Calculated properties

Ge2SiAs3 (No. 12), S_As center, Wyckoff position 4i (0.34, 0, 0.33), at the chemical potential limit that most favours the defect by r2SCAN+rVV10 with HSE06 band edges -> defect formation energy of the +1 charge state for EF at the valence band edge 0.67 eV, defect formation energy of the 0 charge state for EF at the valence band edge 1.73 eV, defect formation energy of the -1 charge state for EF at the valence band edge 2.97 eV
berlinite (AlPO4) (P3121), N on O's site, site 6c at 0.16 0.74 0.78, in the growth that favours it most by r2SCAN with HSE06 band edges -> defect formation energy of the 0 charge state for EF at the valence band edge 2.54 eV, defect formation energy of the -1 charge state for EF at the valence band edge 6.25 eV
Na2CuH3 (No. 64), Zn_Cu center, chemical potentials set by the host's decomposition products by r2SCAN with HSE06 band edges -> defect formation energy of the +1 charge state for EF at the valence band edge -1.00 eV, defect formation energy of the -1 charge state for EF at the valence band edge 4.03 eV
GaTeCl (Pnnm), Si on Ga's site, in the growth that favours it most by r2SCAN+rVV10 with HSE06 band edges -> defect formation energy of the +1 charge state for EF at the valence band edge -0.32 eV, defect formation energy of the 0 charge state for EF at the valence band edge 1.70 eV, defect formation energy of the -1 charge state for EF at the valence band edge 4.04 eV
TlTaS3 (No. 62), Tl_S center, 4c site (0.31, 0.25, 0.5), most favorable growth conditions for this defect by r2SCAN with HSE06 band edges (remark: further charges may be stable) -> defect formation energy of the +3 charge state for EF at the valence band edge -0.60 eV, defect formation energy of the +2 charge state for EF at the valence band edge 0.03 eV
Ge2ON2 (No. 36), V_N center, chemical potentials set by the host's decomposition products by r2SCAN with HSE06 band edges (remark: further charges may be stable) -> defect formation energy of the +3 charge state for EF at the valence band edge -0.64 eV, defect formation energy of the +2 charge state for EF at the valence band edge 0.30 eV, defect formation energy of the +1 charge state for EF at the valence band edge 0.21 eV, defect formation energy of the 0 charge state for EF at the valence band edge 2.77 eV, defect formation energy of the -1 charge state for EF at the valence band edge 5.57 eV, defect formation energy of the -2 charge state for EF at the valence band edge 10.10 eV
SrAl2GeO6 (C2/c), Mg on Al's site, in the growth that favours it most by r2SCAN with HSE06 band edges -> defect formation energy of the +1 charge state for EF at the valence band edge 2.04 eV, defect formation energy of the 0 charge state for EF at the valence band edge 2.92 eV, defect formation energy of the -1 charge state for EF at the valence band edge 4.00 eV
Au2(Se2O5)(SeO3)2 (C2/c), Cl on O's site, site 8f at 0.13 0.05 0.75, in equilibrium with the phases into which the crystal would decompose by r2SCAN with HSE06 band edges (remark: further charges may be stable) -> defect formation energy of the -1 charge state for EF at the valence band edge 5.05 eV
aluminum orthotantalate (AlTaO4) (No. 60), F_O center, defect on 8d at 0.23, 0.19, 0.08, under the growth conditions where it forms most easily by r2SCAN with HSE06 band edges (remark: further charges may be stable) -> defect formation energy of the +1 charge state for EF at the valence band edge -3.53 eV, defect formation energy of the 0 charge state for EF at the valence band edge 0.97 eV
sodium ditellurite (Na2Te2O5) (No. 15), V_Na center, Wyckoff position 8f (0.17, 0.01, 0.71), at the chemical potential limit most favorable to the defect by r2SCAN with HSE06 band edges (remark: further charges may be stable) -> defect formation energy of the +1 charge state for EF at the valence band edge 2.26 eV, defect formation energy of the 0 charge state for EF at the valence band edge 1.61 eV, defect formation energy of the -1 charge state for EF at the valence band edge 2.45 eV
molybdenite (moly disulfide) (No. 194), Gd_Mo center, under the most favorable growth conditions for the defect by r2SCAN+rVV10 with HSE06 band edges (remark: further charges may be stable) -> defect formation energy of the 0 charge state for EF at the valence band edge 4.13 eV, defect formation energy of the -1 charge state for EF at the valence band edge 4.29 eV
LiBaAs (P-6m2), Fe on Li's site, in the growth that favours it most by r2SCAN+rVV10 with HSE06 band edges -> defect formation energy of the +2 charge state for EF at the valence band edge 0.59 eV, defect formation energy of the +1 charge state for EF at the valence band edge 0.04 eV, defect formation energy of the 0 charge state for EF at the valence band edge 1.06 eV, defect formation energy of the -1 charge state for EF at the valence band edge 2.54 eV
SrTiSiO5 (No. 15), V_O center, Wyckoff position 8f (0.19, 0.43, 0.9), at the chemical potential limit most favorable to the defect by r2SCAN with HSE06 band edges (remark: further charges may be stable) -> defect formation energy of the +2 charge state for EF at the valence band edge -6.92 eV
ZnTi(BO3)2 (No. 14), Al_Zn center, under the most favorable growth conditions for the defect by r2SCAN with HSE06 band edges (remark: further charges may be stable) -> defect formation energy of the +1 charge state for EF at the valence band edge -3.47 eV
spinel ZnIn2O4 (Fd-3m), interstitial Zn, in the growth that favours it most by r2SCAN with HSE06 band edges (remark: further charges may be stable) -> defect formation energy of the +2 charge state for EF at the valence band edge -4.11 eV, defect formation energy of the +1 charge state for EF at the valence band edge -1.27 eV, defect formation energy of the 0 charge state for EF at the valence band edge 1.65 eV
Ag2In2TeSe3 (No. 5), V_In center, under the most favorable growth conditions for the defect by r2SCAN+rVV10 with HSE06 band edges (remark: further charges may be stable) -> defect formation energy of the +1 charge state for EF at the valence band edge 2.27 eV, defect formation energy of the 0 charge state for EF at the valence band edge 2.49 eV, defect formation energy of the -1 charge state for EF at the valence band edge 2.62 eV, defect formation energy of the -2 charge state for EF at the valence band edge 3.71 eV, defect formation energy of the -3 charge state for EF at the valence band edge 4.56 eV